DFT results

Calculations on rock-salt ZnO with PET-OMat-S+D3(BJ) (machine-learned potential) yield a cell volume (Z = 4) of 79.70 Å³.
Calculations on monoclinic indium hafnium oxide (In₂Hf₂O₇) (space group C2/m) with PBEsol yield a cell volume V of 328.9 Å³ and a number of atoms in the cell of 22.
With PBEsol, we obtain for Ba2CaPbS4 (space group P2/m) a volume of the unit cell (8 atoms) of 222.2 Å³.
Calculations on cubic antiperovskite Sr₃GeO with SevenNet-0 (machine-learned potential) yield a conventional cell volume of 132.6 Å³ and a number of formula units Z of 1.
Calculations on CsRbBi2S4 (space group C2) with r2SCAN yield a conventional cell volume of 577.8 Å³ and a number of formula units Z of 2.
With MACE-MPA-0 (machine-learned potential), we obtain for cubic Gd-Pd compound GdPd₃ (space group Pm3̄m) a cell volume V (4 atoms) of 72.55 Å³.
With r2SCAN+rVV10, we obtain for rhombohedral thallium magnesium telluride (Tl₂Mg₂Te₃) (space group R3̄m) a volume of the conventional unit cell (hexagonal axes) of 630.8 Å³ and a number of atoms in the cell of 21.
Calculations on wurtzite GaAs (space group P63mc) with PBE yield a cell volume (4 atoms) of 94.76 Å³.
Calculations on hexagonal zirconium nickel silicide (ZrNiSi) (space group P6̄2m) with SG4 yield a volume of the unit cell (Z = 3) of 131.8 Å³.
With WC, we obtain for trigonal scandium lanthanum aluminum silicide (ScLaAl₂Si₂) (space group P3̄m1) a unit cell volume (6 atoms) of 119.1 Å³.
With PBEsol, we obtain for trigonal hafnium scandium phosphide (Hf₃ScP₄) (space group P3m1) a unit cell volume (Z = 1) of 142.3 Å³.
Calculations on hexagonal hafnium titanium aluminum nitride (HfTi₃AlN₃) (space group P6̄m2) with PET-OMat-S (machine-learned potential) yield a cell volume of 193.3 Å³ and a number of formula units Z of 2.